crystal & symmetry & system & method & remark & result & observed \\
\hline
Al$_5$Zn$_3$ & P$\bar{1}$ & - & r2SCAN & - & L* value 95; a* (CIELAB colour) 0.00; CIELAB b* 0.00; chroma (C*$_{ab}$) 0.00 & - \\
Se$_4$Sn$_3$Te$_2$ & P3m1 & at 3 GPa & rVV10 & doubtful: it relaxed to a cell whose proportions differ from the given one's by over 8% & frequency of the lowest Γ-point optical mode (negative values denote imaginary frequencies) 21.49 cm^-1 & - \\
KCuHg2Br6 & P1 & - & r²SCAN+rVV10 & - & EFG tensor eigenvalue V$_{zz}$ for K 0.78 ×10²¹ V/m²; asymmetry parameter η of the K EFG tensor 0.60; magnitude of the K quadrupole coupling constant 1.13 MHz; highest nuclear quadrupole resonance frequency of potassium 0.600 MHz; EFG tensor eigenvalue V$_{zz}$ for Cu 2.37 ×10²¹ V/m²; asymmetry parameter η of the Cu EFG tensor 0.90 & - \\
AsCuGaPd$_4$ & P4/mmm & - & r2SCAN & - & EFG tensor eigenvalue V$_{zz}$ for Cu -0.55 ×10²¹ V/m²; asymmetry parameter η of the Cu EFG tensor 0.00; magnitude of the Cu quadrupole coupling constant 2.95 MHz; highest nuclear quadrupole resonance frequency of copper 1.47 MHz; EFG tensor eigenvalue V$_{zz}$ for Ga -2.62 ×10²¹ V/m²; asymmetry parameter η of the Ga EFG tensor 0.00 & - \\
Co$_2$F$_6$K & C2/m & - & HSE06 & - & theoretical E$_g$ 0.55 eV & - \\
Al$_4$Rh$_3$Ru & P4/mmm & - & AM05 & - & N(E) within ~0.2 eV of E$_F$ 0.218 states/eV per atom & - \\
CuMoRhW & Pmmm & - & HSE06 & - & frequency of the lowest Γ-point optical mode (negative values denote imaginary frequencies) 130.8 cm^-1 & - \\
C28H32N6 & P-1 & - & r²SCAN+rVV10 & - & distance to the convex hull 179 meV atom⁻¹; crystal binding energy relative to isolated atoms 4.86 eV atom⁻¹; ρ 1.27 g/cc & - \\
S$_6$Sr$_3$W & C2/m & - & LMBJ & - & electron effective mass 0.72 m₀ & - \\
MoRuP & P-62m & - & r2SCAN & - & EFG tensor eigenvalue V$_{zz}$ for Mo -9.33 ×10²¹ V/m²; asymmetry parameter η of the Mo EFG tensor 0.79; magnitude of the Mo quadrupole coupling constant 4.96 MHz; highest nuclear quadrupole resonance frequency of molybdenum 1.36 MHz; EFG tensor eigenvalue V$_{zz}$ for Ru -4.77 ×10²¹ V/m²; asymmetry parameter η of the Ru EFG tensor 0.07 & - \\
Sc$_3$Si$_2$Zn$_4$(10$\bar{1}$0) & P$\bar{6}$2m & thickness t = 22.2 Å & HSE06 & - & theoretical E$_g$ 0.00 eV & - \\
GaNb$_2$Pt$_9$ & P4/mmm & - & r2SCAN & - & mean interband ε″ (800–2500 nm) 36 & - \\
Au2GaBi & R-3m & - & r2SCAN & - & heat of formation -0.06 eV atom⁻¹ & - \\
Sn (101) on MgB$_7$ (011) & - & - & r²SCAN+rVV10 & - & minimum atom–atom distance between film and substrate 2.38 Å; potential step due to the interface dipole -1.09 eV & - \\
cesium metaborate & R$\bar{3}$c & - & r2SCAN & - & distance to the convex hull 0.0 meV atom⁻¹; crystal binding energy relative to isolated atoms 5.57 eV atom⁻¹; ρ 3.86 g/cc & CsBO2 (cubic): density 3.7 g/cm³ (approximate) \\
VB/diamond (111) Schottky contact & - & - & r²SCAN with HSE06 band edges & this method failed its lab check & n-type Schottky barrier 4.10 eV; p-type Schottky barrier 1.20 eV & - \\